r2SCAN+rVV10 predicts that C6H7BrClN (Pca21) has a magnitude of the Br quadrupole coupling constant of 67.1 MHz, a max. NQR freq. (Br) of 36.6 MHz, a main component Vzz of the EFG tensor at Cl of 35.1 ×10²¹ V/m², an electric field gradient asymmetry η at the chlorine nucleus of 0.10, a magnitude of the Cl quadrupole coupling constant of 69.3 MHz and a max. NQR freq. (Cl) of 34.7 MHz.
r2SCAN+rVV10 predicts that K2InI3 (No. 71) has a magnitude of the In quadrupole coupling constant of 16.8 MHz and a max. NQR freq. (In) of 2.80 MHz.
r²SCAN gives Hf2Zr2N3 (C2/m) a magnitude of the Zr quadrupole coupling constant of 1.93 MHz and a max. NQR freq. (Zr) of 0.556 MHz.
r²SCAN predicts that La2MgPd3Sn4 (P-4m2) has a magnitude of the Mg quadrupole coupling constant of 2.64 MHz and a max. NQR freq. (Mg) of 0.792 MHz.
r²SCAN predicts that Sr2Rh3ZnSb4 (No. 115) has a magnitude of the Zn quadrupole coupling constant of 3.95 MHz and a max. NQR freq. (Zn) of 1.18 MHz.
r2SCAN+U predicts that CaCr(PO4)2 (No. 147) has a magnitude of the Cr quadrupole coupling constant of 28.7 MHz, a max. NQR freq. (Cr) of 14.3 MHz, a main component Vzz of the EFG tensor at P of -2.91 ×10²¹ V/m² and an electric field gradient asymmetry η at the phosphorus nucleus of 0.00.
r2SCAN+rVV10 gives C9H9BrO (No. 14) a magnitude of the Br quadrupole coupling constant of 514 MHz and a max. NQR freq. (Br) of 257 MHz.
r²SCAN gives LiCe2O2S2 (No. 12) a magnitude of the O quadrupole coupling constant of 0.331 MHz, a max. NQR freq. (O) of 0.099 MHz, a main component Vzz of the EFG tensor at S of -1.05 ×10²¹ V/m², an electric field gradient asymmetry η at the sulfur nucleus of 0.04, a magnitude of the S quadrupole coupling constant of 1.77 MHz and a max. NQR freq. (S) of 0.884 MHz.
r²SCAN predicts that Ru2HfIn (P4/mmm) has a magnitude of the Hf quadrupole coupling constant of 297 MHz, a max. NQR freq. (Hf) of 63.7 MHz, a main component Vzz of the EFG tensor at In of 4.94 ×10²¹ V/m², an electric field gradient asymmetry η at the indium nucleus of 0.00, a magnitude of the In quadrupole coupling constant of 92.3 MHz and a max. NQR freq. (In) of 15.4 MHz.
r²SCAN gives Cr2CoIr (No. 123) a magnitude of the Co quadrupole coupling constant of 44.4 MHz and a max. NQR freq. (Co) of 9.47 MHz.
r2SCAN+rVV10 predicts that InAlS3 (Cmc21) has a magnitude of the Al quadrupole coupling constant of 5.55 MHz and a max. NQR freq. (Al) of 1.63 MHz.
r2SCAN+rVV10 predicts that RbBiGe2Cl8 (P-1) has a magnitude of the Bi quadrupole coupling constant of 181 MHz, a max. NQR freq. (Bi) of 28.7 MHz, a main component Vzz of the EFG tensor at Ge of -12.1 ×10²¹ V/m², an electric field gradient asymmetry η at the germanium nucleus of 0.43, a magnitude of the Ge quadrupole coupling constant of 57.4 MHz and a max. NQR freq. (Ge) of 9.43 MHz.
r²SCAN gives Zr3CoNiPtAl3 (No. 174) a magnitude of the Co quadrupole coupling constant of 81.3 MHz, a max. NQR freq. (Co) of 17.4 MHz, a main component Vzz of the EFG tensor at Ni of 3.50 ×10²¹ V/m², an electric field gradient asymmetry η at the nickel nucleus of 0.00, a magnitude of the Ni quadrupole coupling constant of 13.7 MHz and a max. NQR freq. (Ni) of 6.85 MHz.
r²SCAN gives SrRh5As2 (Immm) a magnitude of the As quadrupole coupling constant of 77.5 MHz and a max. NQR freq. (As) of 38.8 MHz.
r2SCAN+rVV10 predicts that Rb2MnTe2 (No. 72) has a magnitude of the Mn quadrupole coupling constant of 7.50 MHz, a max. NQR freq. (Mn) of 2.11 MHz, a main component Vzz of the EFG tensor at Te of -10.2 ×10²¹ V/m² and an electric field gradient asymmetry η at the tellurium nucleus of 0.27.
r²SCAN predicts that SrMg2SnGe (No. 107) has a magnitude of the Mg quadrupole coupling constant of 1.14 MHz, a max. NQR freq. (Mg) of 0.317 MHz, a main component Vzz of the EFG tensor at Sn of 17.2 ×10²¹ V/m², an electric field gradient asymmetry η at the tin nucleus of 0.00, a main component Vzz of the EFG tensor at Ge of 10.3 ×10²¹ V/m² and an electric field gradient asymmetry η at the germanium nucleus of 0.00.
r2SCAN+rVV10 predicts that LaInBi3 (No. 11) has a magnitude of the In quadrupole coupling constant of 135 MHz and a max. NQR freq. (In) of 21.6 MHz.
r2SCAN+rVV10 predicts that Rb2Sc2NpSe6 (No. 12) has a magnitude of the Sc quadrupole coupling constant of 0.692 MHz and a max. NQR freq. (Sc) of 0.147 MHz.
r²SCAN predicts that Hf2TiNi3 (No. 59) has a magnitude of the Ti quadrupole coupling constant of 12.9 MHz and a max. NQR freq. (Ti) of 2.68 MHz.
r2SCAN+U gives BaCr(PO4)2 (No. 147) a magnitude of the Cr quadrupole coupling constant of 29.9 MHz, a max. NQR freq. (Cr) of 15.0 MHz, a main component Vzz of the EFG tensor at P of -2.16 ×10²¹ V/m² and an electric field gradient asymmetry η at the phosphorus nucleus of 0.00.